Simulation summary

ZnCuOS in P3m1, (11-20) slab, 10.0 Å thick by PBEsol+DMFT (remark: doubtful: the k-mesh, or the interpolation on it, may be too coarse) => electronic heat capacity coefficient γ 4.552 mJ/(mol K²)
IrNiCo in P3m1 by PBEsol+DMFT => electronic heat capacity coefficient γ 25.173 mJ/(mol K²)
AgTi6Se8 in R-3 by PBEsol+DMFT => electronic heat capacity coefficient γ 59.77 mJ/(mol K²)
TiZrHf2N2 in Pm, 1:1 superlattice by PBEsol+DMFT => electronic heat capacity coefficient γ 13.110 mJ/(mol K²)
Fe6MgGe4 in R-3m by PBEsol+DMFT => electronic heat capacity coefficient γ 262.9 mJ/(mol K²)
AlCo3 in Fm-3m by PBEsol+DMFT => electronic heat capacity coefficient γ 101.92 mJ/(mol K²)
Sn5Ni4Ge3 in P-43m by PBEsol+DMFT => electronic heat capacity coefficient γ 9.04 mJ/(mol K²)
AuTiSc2C in P4/mmm, under 4 GPa pressure by PBEsol+DMFT => electronic heat capacity coefficient γ 7.785 mJ/(mol K²)
Ni4Co in C2/m by PBEsol+DMFT => electronic heat capacity coefficient γ 106.80 mJ/(mol K²)
Ru3Ni4Co in Cmm2 by PBEsol+DMFT => electronic heat capacity coefficient γ 43.160 mJ/(mol K²)
Au2Nb in P6/mmm, (10-10) slab, 4.0 Å thick by PBEsol+DMFT => electronic heat capacity coefficient γ 10.176 mJ/(mol K²)
Ni4PtCo in C2/m by PBEsol+DMFT => electronic heat capacity coefficient γ 121.80 mJ/(mol K²)
TiHf2Se3Te3 in P3m1, +1.5% uniaxial deformation along [11-20] by PBEsol+DMFT => electronic heat capacity coefficient γ 5.238 mJ/(mol K²)
Al3ZnNi4La2 in P-4m2 by PBEsol+DMFT => electronic heat capacity coefficient γ 21.27 mJ/(mol K²)
V2CN in P-6m2 by PBEsol+DMFT => electronic heat capacity coefficient γ 7.336 mJ/(mol K²)
NbWTa2C2 in Pm by PBEsol+DMFT => electronic heat capacity coefficient γ 5.532 mJ/(mol K²)
ZnRh5Co4 in P4/mmm, -1% uniaxial deformation along [100] by PBEsol+DMFT => electronic heat capacity coefficient γ 88.90 mJ/(mol K²)
Fe2ErSi2 in I4/mmm, (001) plane strained biaxially by +1% by PBEsol+DMFT => electronic heat capacity coefficient γ 14.065 mJ/(mol K²)
Rh2Au3Zn4 in P-3m1 by PBEsol+DMFT => electronic heat capacity coefficient γ 5.832 mJ/(mol K²)
RhV in P4/mmm by PBEsol+DMFT => electronic heat capacity coefficient γ 7.332 mJ/(mol K²)
TiHfZrO in Immm by PBEsol+DMFT => electronic heat capacity coefficient γ 5.544 mJ/(mol K²)
Sr2Co3Ge in R-3m by PBEsol+DMFT => electronic heat capacity coefficient γ 48.612 mJ/(mol K²)
RuLiO3 in R3c by PBEsol+DMFT => electronic heat capacity coefficient γ 13.225 mJ/(mol K²)
RuTa2 in P-3m1 by PBEsol+DMFT => electronic heat capacity coefficient γ 2.928 mJ/(mol K²)
Sn5Co4Fe in P4/mmm, with the lattice vectors of FeCo4Al5 by PBEsol+DMFT => electronic heat capacity coefficient γ 17.91 mJ/(mol K²)
Co10SiGe in C2/m by PBEsol+DMFT => electronic heat capacity coefficient γ 126.5 mJ/(mol K²)
Co2C in Pnnm by PBEsol+DMFT => electronic heat capacity coefficient γ 9.558 mJ/(mol K²)
Pd3BaO4 in Pm-3n by PBEsol+DMFT => electronic heat capacity coefficient γ 4.792 mJ/(mol K²)
RuIr3O8 in R-3 by PBEsol+DMFT => electronic heat capacity coefficient γ 33.67 mJ/(mol K²)
Co3FeB4 in Pm, -2.25% [010] uniaxial strain, lateral dimensions fixed by PBEsol+DMFT => electronic heat capacity coefficient γ 28.400 mJ/(mol K²)
AuCuNi4 in P-3m1, 2:2 superlattice by PBEsol+DMFT => electronic heat capacity coefficient γ 99.60 mJ/(mol K²)
MoTi4C4 in I4/m by PBEsol+DMFT => electronic heat capacity coefficient γ 10.224 mJ/(mol K²)